Q: What does OFR2 give for Co2Ta [Fd-3m]?
A: The net magnetic moment per formula unit is 0.66 μB.

Task: estimate the r2SCAN result for ScPtZn [Pnma].
Answer: total spin moment per formula unit 0.00 μB

Task: estimate the r2SCAN result for SnNbRu2 [I4/mmm].
Answer: magnetic moment 0.00 μB/formula unit

Q: What does r2SCAN+rVV10 give for Co2La2S5 [Pm]?
A: The total magnetic moment is 0.00 μB/formula unit.

Q: What does WC give for GaMn [Cmcm] (remark: another spin order may be lower)?
A: The net moment per formula unit is 2.84 μB.

Task: estimate the SCAN+rVV10 result for K4NiO4 [C2/m] (remark: another spin order may be lower).
Answer: magnetic moment 2.00 μB per formula unit

Q: What does r2SCAN give for RhCa2O4 [Cmce] (remark: the magnetic order is undecided)?
A: The net moment is 1.00 μB per formula unit.

Q: What does r2SCAN give for K2CdN12 [C222]?
A: The magnetic moment is 0.00 μB per formula unit.